Calculations on melt-quenched amorphous Co81Ta19 with DFT (r2SCAN) (remark: a learned potential made the glass) yield a mass density (ρ) of 11.2 g/cm3.

With DFT (r2SCAN), we obtain for PuIn3 (#221) a net magnetization of 0.00 μB/atom.

With r²SCAN+rVV10, we obtain for W(BO3)2 (#12) a n(W 5d) per atom summed over filled states of 3.1, an occupied W 5d band centre relative to the VBM of -5.44 eV, a n(B 2p) per atom summed over filled states of 1.0, an occupied B 2p band centre relative to the VBM of -5.22 eV, a n(O 2p) per atom summed over filled states of 4.9 and an occupied O 2p band centre relative to the VBM of -3.54 eV.

Calculations on antisite Ge on the Hg sublattice in ordered HgGe0.5Si0.5As2 (#82) (on the 2a site, fractional coordinates 0, 0, 0) with r²SCAN+rVV10 with HSE06 band edges (remark: further charges may be stable) yield a double donor level (2+/+) above Ev of 0.09 eV, a double donor level (2+/+) below Ec of 0.01 eV, a donor level (+/0) above Ev of 0.09 eV and a donor level (+/0) below Ec of 0.00 eV.

With r²SCAN+rVV10, we obtain for (C4H6O4)(CH4N2S)2 (#2) a heat of formation of -0.42 eV per atom.

Calculations on LaAgGe2S6 (C2/c) with DFT (r2SCAN) (remark: elastically unstable) yield a 46 component of the elastic stiffness tensor in Voigt notation of -7.9 GPa.

Calculations on MgZn2O3 (#9) (300 K) with DFT (r2SCAN) yield a median mean free path of heat carriers of 140 nm, a median vg (heat carriers) of 3.5 km/s and a median lifetime of heat-carrying phonons of 35 ps.

With DD-RSH-CAM+SOC, we obtain for CH6N3O4Re (#2) (at 2 gigapascals) a theoretical band gap of 6.47 eV.

Calculations on MnPd4Pt2 (#1) with DFT (r2SCAN) yield a N(EF) including spin-orbit coupling of 1.20 per eV per atom.

With DFT (r2SCAN), we obtain for InIrO4 (#14) a net magnetization of 0.00 μB/atom.

Calculations on glassy Hf0.58Sr0.23Si0.19O1.615N0.103 with DFT (r2SCAN) (remark: a learned potential made the glass) yield a DC dielectric constant of 14.7.

Calculations on S in place of Si at the interface of SiO2 on Si(001), abrupt model (1.69×10¹⁴ per cm²) with hybrid DFT (HSE06) (remark: another sort of site lies lower; energies inside the oxide are probably several eV too high; a lone dopant may differ; an idealized interface; this method failed its lab check) yield an energy on the substitutional site in the interior of Si relative to the main interface site of 1.16 eV, a relative energy (Si site in the 2nd Si atomic layer vs. main interface site) of 0.00 eV, an interface O-site substitution energy relative to the main interface site of -1.26 eV and an E_rel (Si site, SiO2 interior, main interface site = 0) of 7.74 eV.